{"compound": "KSrFeCmO6", "space_group": "F-43m", "method": "r2SCAN+U", "net moment [μB per formula unit]": 9, "magnetisation [T]": 0.79, "spin polarisation at Fermi level [%]": 100}
{"compound": "Rb2CmF6", "space_group": "P-62m", "method": "r²SCAN", "net moment [μB per formula unit]": 6, "magnetisation [T]": 0.47}
{"compound": "Mn2Cm2O7", "space_group": "Fd-3m", "method": "r2SCAN+U", "net moment [μB per formula unit]": 20, "magnetisation [T]": 1.79}